ordered Mg0.2Cd0.8Te (space group #119) by HSE06 hybrid DFT → computed direct band gap 1.79 eV, computed band gap with SOC 1.50 eV
KScSe2 (space group #166) by HSE06 hybrid DFT → computed direct band gap 3.10 eV, computed band gap with SOC 2.13 eV, computed direct band gap with SOC 2.94 eV
TlVPS5 (space group C2/m) by HSE06 hybrid DFT → computed direct band gap 1.48 eV, computed band gap with SOC 1.37 eV
Ag2As2O7 (space group #12) by HSE06 hybrid DFT → computed direct band gap 2.16 eV
PbTiO3 (space group #148) by HSE06 hybrid DFT → computed direct band gap 3.78 eV, computed band gap with SOC 3.06 eV, computed direct band gap with SOC 3.47 eV
KCaInCl4 (space group #107) by HSE06 hybrid DFT → computed direct band gap 4.38 eV, computed band gap with SOC 4.34 eV
LuAg3Br6 (space group #163) by r2SCAN+rVV10 → computed direct band gap 2.26 eV
ZnO (space group #156) by HSE06 hybrid DFT → computed direct band gap 2.48 eV, computed band gap with SOC 2.45 eV [experimental value: ZnO (wurtzite, P63mc): band gap = 3.2 eV]
NaAg2EuF8 (space group I422) by HSE06 hybrid DFT → computed direct band gap 3.47 eV
C16H13NO3 (space group #2) by HSE06 hybrid DFT → computed direct band gap 2.62 eV, computed band gap with SOC 2.56 eV
Sc(SH)S (space group Cmc21) by r2SCAN+rVV10 → computed direct band gap 2.12 eV
LaInO3 (space group #194) by HSE06 hybrid DFT → computed direct band gap 3.98 eV, crystallographic density Dx 6.42 g/cm^3, E_hull (compound itself excluded from the hull) 9 meV/atom
Ca5MnP4 (space group #8) by HSE06 hybrid DFT → computed direct band gap 2.08 eV
Mg2RhO2(BO3) (space group #55) by HSE06 hybrid DFT → computed direct band gap 3.54 eV, computed band gap with SOC 3.53 eV
beta-K3AlF6 (space group I4/m) by r2SCAN-L → computed direct band gap 7.11 eV
Bi4Ge5BO17F (space group #1) by r2SCANh → computed direct band gap 4.37 eV, crystallographic density Dx 6.23 g/cm^3, E_hull (compound itself excluded from the hull) 41 meV/atom